First-principles data

r2SCAN with HSE06 band edges predicts that a Si atom occupying a Ga lattice site in inverse spinel MgGa2O4 in Imma, #74 (site 4e at 0 0.25 0.63, in the growth that favours it most) has a ΔEf(q = +1) with the Fermi energy at the VBM of -2.95 eV and a ΔEf(q = 0) with the Fermi energy at the VBM of 1.56 eV.
r2SCAN predicts that tetragonal SrCu2Ge2 in I4/mmm, #139 has a calculated band gap of 0.00 eV.
r2SCAN+D4 gives cubic In8P7As in F-43m, #216 a calculated minimum direct band gap of 0.946 eV.
r2SCAN+SOC predicts that CB electrons in cristobalite-type BAsO4 has a thermoelectric power at 300 K and a carrier density of 1e+18 cm⁻³ of -438 uV/K, a thermoelectric power at 300 K and a carrier density of 1e+19 cm⁻³ of -245 uV/K, a thermoelectric power at 300 K and a carrier density of 1e+20 cm⁻³ of -88 uV/K and a thermoelectric power at 300 K and a carrier density of 1e+21 cm⁻³ of -22 uV/K.
r2SCAN with HSE06 band edges gives As on Ge's site in Ge(SeO3)2 in P21/c a transition level ε(1+/1-) measured from the VBM of 3.63 eV and a transition level ε(1+/1-) measured down from the CBM of 2.20 eV.
HSE06 gives YSc3O6 in P21/m a calculated band gap of 4.27 eV.
HSE06 predicts that pyrochlore Y2Zr2O7 has a calculated band gap of 4.50 eV.
r2SCAN+SOC predicts that mobile holes (h⁺) in CdI2-type ZrTe2 (remark: The undoped crystal's own electrons and holes change the coefficient by 10 μV/K or more up to 10²⁰ per cm³ at 300 K, up to 10²¹ at 600 K and up to 10²¹ at 900 K, and the second set's often at heavier doping and lower temperature too. Those values, of which some even have their sign reversed, hang on the overlap, and on giving electrons and holes the same relaxation time. r2SCAN can close a real gap. HSE06 gives these bands no gap) has a highest power factor normalised by the relaxation time at 300 K of 0.55 ×10¹⁰ W/(m K² s), a highest power factor normalised by the relaxation time at 600 K of 1.1 ×10¹⁰ W/(m K² s) and a highest power factor normalised by the relaxation time at 900 K of 1.1 ×10¹⁰ W/(m K² s).